Simulation summary

When CeRhPb (P-62m) is calculated with r2SCAN, the hull distance is 0.0 meV per atom, the cohesive energy Ec is 4.82 eV atom⁻¹, the electronic density of states at the Fermi level N(EF) is 1.63 per eV per atom, the unrenormalised electronic heat capacity coefficient is 11.55 mJ/(mol K²), the density is 10.81 g/cm^3 and the formation energy with SOC is -0.747 eV atom⁻¹.
We ran r2SCAN on RuSb (Pnma) and found that its hull distance is 65 meV per atom, its cohesive energy Ec is 4.57 eV atom⁻¹, its electronic density of states at the Fermi level N(EF) is 0.94 per eV per atom, its unrenormalised electronic heat capacity coefficient is 4.42 mJ/(mol K²), its density is 10 g/cm^3 and its formation energy with SOC is -0.143 eV atom⁻¹.
We ran r2SCAN+rVV10 on CsAgAmTe₃ (Cmcm) and found that its hull distance is 40 meV per atom, its cohesive energy Ec is 3.33 eV atom⁻¹, its electronic density of states at the Fermi level N(EF) is 0.49 per eV per atom, its unrenormalised electronic heat capacity coefficient is 6.90 mJ/(mol K²), its density is 6.70 g/cm^3 and its formation energy with SOC is -1.009 eV atom⁻¹.
We ran r2SCAN on ScNbCr₄ (F4̄3m) and found that its hull distance is 205 meV per atom, its cohesive energy Ec is 3.86 eV atom⁻¹, its electronic density of states at the Fermi level N(EF) is 0.40 per eV per atom, its unrenormalised electronic heat capacity coefficient is 5.64 mJ/(mol K²) and its density is 6.41 g/cm^3.